At the r2SCAN+rVV10 level, Ac2YTl3Te6 (C2/m, no. 12) shows a field gradient Vzz (Y) of 0.86 ×10²¹ V/m², a field gradient's asymmetry (Y) of 0.73, a field gradient Vzz (Ac) of 4.28 ×10²¹ V/m² and a field gradient's asymmetry (Ac) of 0.32.
At the r2SCAN with HSE06 band edges level, a potassium-for-barium substitution (K(Ba)) in Ga2MgBa2P4 (C2/m, no. 12) (under the most favorable growth conditions for the defect) (remark: Its formation energy is below zero at every Fermi level, so either the crystal takes up this defect in bulk, or a competing phase that would limit it isn't listed) shows a formation energy with Fermi level in mid gap of -0.27 eV.
According to TASK, Al7InAs7P (Cm, no. 8) (+3% biaxial strain parallel to (100)) has a calculated band gap of 2.29 eV.
At the r2SCAN+rVV10 level, HgSrRb2Cl6 (P21/c, no. 14) shows a volume of 30.3 Å³ per atom.
According to DFT-r2SCAN, platinum monoboride (I4/mmm, no. 139) has a plasma frequency of 3.63 eV, a rms Fermi velocity of 8.87 ×10⁵ m/s, a resistivity times mean free path of 35.1 ×10⁻¹⁶ Ω m², a lowest plasma frequency of 2.54 eV, a highest plasma frequency of 4.06 eV and a resistivity times mean free path along best axis of 29.5 ×10⁻¹⁶ Ω m².
According to DFT-r2SCAN, PdRh3Sc4 (P4/mmm, no. 123) has a bulk modulus of 142 GPa.
According to DFT-r2SCAN, the neutral copper vacancy (V(Cu)) in Cu15Pd2Y2 (R-3m, no. 166) (18f site at (0.3, 0, 0), Cu-rich conditions) has a unrelaxed formation energy of 1.01 eV and a change of net moment of 0.0 μB.
According to DFT-r2SCAN, the (120) surface plane of GaNa3B4O9 (P21/m, no. 11) (O-terminated, with O, Na and B beneath) has a filled surface states above valence top of 1.65 eV, an empty surface states below conduction bottom of 0.47 eV and a tensile surface stress averaged over directions of -0.4 N/m.
At the DFT-r2SCAN level, SnRbP (R3m, no. 160) shows a density of 4.109 g/cm³, a mean distance to the nearest neighbour of 2.904 Å, a lattice constant a of 4.014 Å, a lattice constant c of 20.43 Å and a mean distance from the P site to its 3 nearest neighbours of 2.641 Å.
At the DFT-r2SCAN level, Hf5In4Al (P4/mmm) shows a states at Fermi level with spin-orbit coupling of 0.57 per eV per atom.
According to r2SCAN+U+rVV10, VSn2RbF8 (P-1, no. 2) has a volume of 16.2 Å³ per atom.
According to DFT-r2SCAN, a dilute Sn solute in epsilon-Ti2N (P42/mnm) (remark: it replaces Ti) has a heat of solution at saturation of 4.40 eV and a change of volume of 6.3 Å³ per solute atom.
According to r2SCAN+D3(BJ), Al5InP6 (C222, no. 21) (-2.25% biaxial strain parallel to (001)) has a volume of 20.5 Å³ per atom.
According to DFT-HSE06, MgCuAgSiTe4 (I-4, no. 82) has a mean electron mass of 0.16 electron masses.
According to DFT-r2SCAN, Ti2Pb2SrBa3O12 (R-3, no. 148) has a volume of 13.9 Å³ per atom.
At the DFT-r2SCAN level, FeGeAsO (Pmc21) shows a field gradient Vzz (As) of -14.0 ×10²¹ V/m², a field gradient's asymmetry (As) of 0.73, a quadrupole coupling size (As) of 106 MHz, a highest NQR line (As) of 57.3 MHz, a field gradient Vzz (O) of 5.95 ×10²¹ V/m² and a field gradient's asymmetry (O) of 0.16.
According to DFT-r2SCAN, V2RhC (R3m) has a states at the Fermi level of 0.66 per eV per atom.
According to DFT-r2SCAN, iridium ditelluride (C2/m, no. 12) has an energy of formation of -0.34 eV per atom.
At the DFT-r2SCAN level, Tc3Sc2Si (P63/mmc, no. 194) shows a density of 6.98 g/cm³, an energy above competing phases of 32 meV/atom, a cohesive energy of 5.77 eV/atom and a states at Fermi level of 0.60 per eV per atom.
According to r2SCAN+rVV10, Y6ZrN6F2 (R-3m) has a shear modulus of 102 GPa and a Young's modulus of 248 GPa.
According to r2SCAN+rVV10, cesium hexachloroiridate(IV) (Fm-3m, no. 225) has a net moment of 0.11 μB per atom.
At the r2SCAN+rVV10 level, zinc hypophosphite (Pmma, no. 51) shows an energy above hull of 47 meV/atom, a cohesive energy of 3.91 eV/atom and a density of 2.63 g/cm³.
According to DFT-r2SCAN, Zn5Pd6Cr (Cmmm, no. 65) has a field gradient Vzz (Cr) of 0.82 ×10²¹ V/m², a field gradient's asymmetry (Cr) of 0.14, a quadrupole coupling size (Cr) of 2.98 MHz and a highest NQR line (Cr) of 1.49 MHz.
According to r2SCAN+rVV10, MnCoS2 (P-4m2, no. 115) (remark: has imaginary modes) has a most imaginary phonon frequency of -29 cm-1.
At the r2SCAN+U level, TiFeLiO4 (Imma, no. 74) shows a bulk modulus of 133 GPa.
According to DFT-PBEsol, GaZnAu2La (I-4m2, no. 119) has a lowest optical phonon at the zone centre (negative if imaginary) of 40.05 cm⁻¹.
At the DFT-PBEsol level, zinc-blende ruthenium carbide shows a net moment of 0.00 μB per atom.
According to DFT-PBEsol, CdMgSe2 (Amm2, no. 38) has a transverse speed of sound in a polycrystal of 1.514 km/s and an elastic Debye temperature of 166.1 K.
According to DFT (LDA), Sc4SeTe5 (R-3m, no. 166) has an energy of formation of -1.34 eV per atom.
Experiment gives WLa6O12 (phase not stated) a formation enthalpy of -6412 kJ/mol. At the DFT-r2SCAN level, WLa6O12 (R-3, no. 148) shows an energy above hull of 0.0 meV/atom, a cohesive energy of 6.96 eV/atom, a density of 6.59 g/cm³ and a formation energy with spin-orbit coupling of -3.501 eV/atom.
According to r2SCAN+rVV10, NaCs2SbBr6 (Fm-3m, no. 225) has a mean electron mass of 0.46 electron masses.
At the DFT-r2SCAN level, ULi3O4 (P2/c, no. 13) shows a calculated band gap of 1.13 eV.